Calculated properties

CoNi4Ir7 [Cmmm, No. 65] by MACE-MPA-0 (machine-learned potential) => cell volume V (Z = 2) 315.8 Å³, volume per atom 13.16 Å³
Cs4Rb2Fe2O5 [C2/m, No. 12] by PBE+U => cell volume V 666.9 Å³, number of atoms in the cell 26, volume per atom 25.65 Å³
NaBrF [I4/mmm, No. 139] by r2SCAN-L => cell volume V 229.0 Å³, number of formula units Z 4
NaAlS2 [I-42d] by PET-OMat-S (machine-learned potential) => cell volume V 370.8 Å³, number of formula units Z 4
LaAcO2Te [Cmcm, No. 63] by HSE => cell volume V (Z = 4) 468.8 Å³, volume per atom 23.44 Å³
Cr4Pd [I4/m, No. 87] by r2SCAN+rVV10 => cell volume V 137.9 Å³, number of formula units Z 2
SiNCl [Pca21] by r²SCAN => cell volume V (Z = 4) 217.0 Å³
CdAsP [I212121, No. 24] by r2SCANh => cell volume V (Z = 4) 284.9 Å³, volume per atom 23.74 Å³
CrMnPdPt [P4mm, No. 99] by r²SCAN => cell volume V 58.16 Å³, number of formula units Z 1, volume per atom 14.54 Å³
rock-salt ZrN by GGA-PBEsol => cell volume V 94.49 Å³, number of atoms in the cell 8
ordered Sn0.25Si0.75C [P3m1, No. 156] by GGA-PBE => cell volume V 95.39 Å³, number of atoms in the cell 8
VWIrCu [Pmmm] by PET-OMat-S (machine-learned potential) => cell volume V 55.48 Å³, number of formula units Z 1, volume per atom 13.87 Å³